Calculated properties

ZrS2 (space group P63mc) / r²SCAN+rVV10 / mean Bader charge (Zr): 2.19 e / mean Bader charge (S): -1.10 e
K3PdCl5 (space group P4/mbm, No. 127) / r²SCAN+rVV10 / mean Bader charge (K): 0.87 e / mean Bader charge (Pd): 0.64 e / mean Bader charge (Cl): -0.65 e
Cs4Tl3AgBr8 (space group R-3m) / r²SCAN+rVV10 / mean Bader charge (Cs): 0.83 e / mean Bader charge (Tl): 0.66 e / mean Bader charge (Ag): 0.56 e / mean Bader charge (Br): -0.73 e
SrGaS3 (space group P-1) / r²SCAN / mean Bader charge (Sr): 1.58 e / mean Bader charge (Ga): 1.32 e / mean Bader charge (S): -0.97 e
VCrRh2 (space group P4/mmm, No. 123) / r²SCAN / mean Bader charge (V): 1.11 e / mean Bader charge (Cr): 0.78 e / mean Bader charge (Rh): -0.94 e
LaAgMgTe3 (space group P2_1/m, No. 11) / r²SCAN+rVV10 / mean Bader charge (Ag): 0.03 e / mean Bader charge (La): 1.72 e / mean Bader charge (Mg): 1.65 e / mean Bader charge (Te): -1.13 e
Au3SiBi (space group Imma, No. 74) / r²SCAN / mean Bader charge (Au): -0.57 e / mean Bader charge (Si): 1.09 e / mean Bader charge (Bi): 0.63 e
Ti2RhSi2 (space group C2/m, No. 12) / r²SCAN / mean Bader charge (Ti): 1.37 e / mean Bader charge (Rh): -1.52 e / mean Bader charge (Si): -0.61 e
RbCrP2Se7 (space group C2) / r²SCAN+rVV10 / mean Bader charge (Rb): 0.85 e / mean Bader charge (Cr): 1.27 e / mean Bader charge (P): 0.52 e / mean Bader charge (Se): -0.45 e
Au3Ge2Sb2 (space group P-1, No. 2) / r²SCAN / mean Bader charge (Au): -0.53 e / mean Bader charge (Ge): 0.47 e / mean Bader charge (Sb): 0.32 e
Na5TbMo4O16 (space group I4_1/a, No. 88) / r²SCAN / mean Bader charge (Na): 0.90 e / mean Bader charge (Tb): 2.30 e / mean Bader charge (Mo): 2.73 e / mean Bader charge (O): -1.11 e
Mn3RhAl4 (space group P2/m, No. 10) / r²SCAN / mean Bader charge (Mn): -0.61 e / mean Bader charge (Rh): -2.53 e / mean Bader charge (Al): 1.09 e
Y3Ru2Tl (space group P4/mmm, No. 123) / r²SCAN / mean Bader charge (Y): 1.52 e / mean Bader charge (Ru): -1.75 e / mean Bader charge (Tl): -1.05 e
K3LiU3S8 (space group R-3m, No. 166) / r²SCAN+rVV10 / mean Bader charge (K): 0.82 e / mean Bader charge (Li): 0.91 e / mean Bader charge (U): 2.10 e / mean Bader charge (S): -1.21 e
CoMnWO6 (space group P-31c, No. 163) / r²SCAN+U / mean Bader charge (Co): 1.52 e / mean Bader charge (Mn): 2.00 e / mean Bader charge (W): 3.20 e / mean Bader charge (O): -1.12 e
Bi3W2SbO12 (space group P1, No. 1) / r²SCAN / mean Bader charge (Bi): 2.01 e / mean Bader charge (W): 3.11 e / mean Bader charge (Sb): 2.01 e / mean Bader charge (O): -1.19 e
ScCo2Si3 (space group C2/m, No. 12) / r²SCAN / mean Bader charge (Sc): 1.62 e / mean Bader charge (Co): -0.88 e / mean Bader charge (Si): 0.05 e
La6FeRh2 (space group P2_1/c, No. 14) / r²SCAN / mean Bader charge (La): 0.85 e / mean Bader charge (Fe): -1.41 e / mean Bader charge (Rh): -1.85 e
Ba4Lu6O13 (space group Iba2, No. 45) / r²SCAN / mean Bader charge (Ba): 1.53 e / mean Bader charge (Lu): 2.12 e / mean Bader charge (O): -1.45 e
LiCe3(PO4)4 (space group P1, No. 1) / r²SCAN+U / mean Bader charge (Li): 0.93 e / mean Bader charge (Ce): 2.50 e / mean Bader charge (P): 3.87 e / mean Bader charge (O): -1.50 e
SrEuAg2S2F2 (space group P4mm, No. 99) / r²SCAN / mean Bader charge (Ag): 0.29 e / mean Bader charge (Sr): 1.64 e / mean Bader charge (Eu): 1.66 e / mean Bader charge (S): -1.08 e / mean Bader charge (F): -0.85 e
Pb2TeI2 (space group P-3m1, No. 164) / r²SCAN+rVV10 / mean Bader charge (Pb): 0.89 e / mean Bader charge (Te): -0.81 e / mean Bader charge (I): -0.49 e
C6H5BF2O2 (space group P2_1/c, No. 14) / r²SCAN+rVV10 / mean Bader charge (C): 0.06 e / mean Bader charge (H): 0.32 e / mean Bader charge (B): 2.31 e / mean Bader charge (O): -1.44 e / mean Bader charge (F): -0.70 e
Tl2ZrW3O12 (space group C2) / r²SCAN / mean Bader charge (Tl): 0.86 e / mean Bader charge (Zr): 2.72 e / mean Bader charge (W): 3.13 e / mean Bader charge (O): -1.15 e